Simulation summary

NbMnAl2 in #44 | MACE-MPA-0 (machine-learned potential) | conventional cell volume: 114.5 Å³ | number of atoms in the cell: 8
calcium hydride bromide in #194 | SCAN | conventional cell volume (6 atoms): 114.0 Å³ | volume per atom: 19.00 Å³
wurtzite beryllium monosulfide | r²SCAN | unit cell volume: 57.84 Å³ | number of formula units Z: 2
Co3Ni in #221 | HSE06 | volume of the conventional unit cell: 44.27 Å³ | number of formula units Z: 1
MgZnO2 in #122 | LDA | cell volume V: 383.4 Å³ | number of formula units Z: 8
La2Ni4ZnAl3 in P-4m2 | r²SCAN | unit-cell volume: 175.1 Å³ | number of atoms in the cell: 10
TmAu3 in Pmmn | r²SCAN | unit-cell volume (Z = 2): 153.4 Å³
RbPdFeF5 in #74 | PBE+U | volume of the unit cell (32 atoms): 534.1 Å³
Zr6PtAl2 in #189 | MACE-MPA-0 (machine-learned potential) | conventional cell volume: 186.8 Å³ | number of atoms in the cell: 9
VGa in Cmcm | r2SCAN+rVV10 | volume of the conventional unit cell: 110.4 Å³ | number of atoms in the cell: 8
Hf2SiO in #194 | MS2 | volume of the unit cell (8 atoms): 113.6 Å³ | volume per atom: 14.20 Å³
Li2O3(O2) in #8 | r²SCAN | unit cell volume (14 atoms): 137.1 Å³ | volume per atom: 9.790 Å³
MgMnCu4In2 in #123 | r²SCAN | cell volume (8 atoms): 121.5 Å³
CaB12C2 in #74 | r²SCAN | unit cell volume (60 atoms): 450.6 Å³
cubic indium monophosphide in #216 | r2SCAN+SOC | volume of the unit cell: 205.6 Å³ | number of atoms in the cell: 8 | volume per atom: 25.70 Å³
YAlSiTe in #164 | r2SCAN+rVV10 | unit cell volume: 207.7 Å³ | number of atoms in the cell: 8
Fe2CoPd3 in #10 | GGA-PBEsol | unit cell volume (Z = 1): 78.18 Å³
ScZn2SbO6 in #225 | GGA-PBE | unit cell volume: 507.9 Å³ | number of formula units Z: 4 | volume per atom: 12.70 Å³
Ge3Si in P3m1 | GFN1-xTB (tight binding) | volume of the unit cell: 94.89 Å³ | number of formula units Z: 1
Rb2HfClBr5 in #107 | PET-OMAD-S (machine-learned potential) | unit cell volume (Z = 2): 584.0 Å³
La2CuInSe5 in #62 | HSE06 | conventional cell volume: 879.5 Å³ | number of atoms in the cell: 36
NiPd2Cu in #123 | r²SCAN | unit cell volume: 52.44 Å³ | number of formula units Z: 1
YRhSi3 in #107 | r²SCAN | cell volume V: 168.5 Å³ | number of formula units Z: 2
HfAg4Zn5 in #123 | r²SCAN | volume of the unit cell: 159.4 Å³ | number of formula units Z: 1 | volume per atom: 15.94 Å³